Computed values

According to GGA-PBE, Mn2NiBaO6 (C2/m) has a unit-cell volume of 273.0 Å³ and a number of formula units Z of 2. At the r2SCAN+rVV10 level, GaAg2BSe4 (I-4) shows a volume of the unit cell (16 atoms) of 346.1 Å³. According to HSE, MgHg2Zn2Se5 (I-4m2) has a conventional cell volume of 524.5 Å³, a number of atoms in the cell of 20 and a volume per atom of 26.23 Å³. At the r²SCAN level, HgTiO3 (R-3c) shows a unit cell volume (hexagonal axes) of 342.6 Å³ and a number of atoms in the cell of 30. At the GGA-PBE level, Al9Pt2Ca (P6/mmm) shows a cell volume (Z = 1) of 229.7 Å³. According to LDA, Mg2SeS (Fmm2) has a unit cell volume of 946.1 Å³ and a number of formula units Z of 8. At the RPBE level, NbAlO4 (P-4m2) shows a unit cell volume (6 atoms) of 61.94 Å³ and a volume per atom of 10.32 Å³. According to r²SCAN, ReTaB4 (P-6m2) has a unit cell volume (Z = 1) of 57.96 Å³. According to LDA, PtCs2Cl3F3 (Fmm2) has a unit-cell volume of 820.9 Å³, a number of formula units Z of 4 and a volume per atom of 22.80 Å³. At the r²SCAN level, PtK4P2S8 (P-1) shows a cell volume V (15 atoms) of 398.0 Å³. According to MACE-MPA-0 (machine-learned potential), CdZnGe2P3As (P1) has a cell volume V of 180.5 Å³ and a number of formula units Z of 1. At the r²SCAN level, SnRhCo2Y2 (C2/m) (remark: doubtful: it relaxed to a cell whose proportions differ from the given one's by over 8%) shows a cell volume V of 221.4 Å³ and a number of atoms in the cell of 12.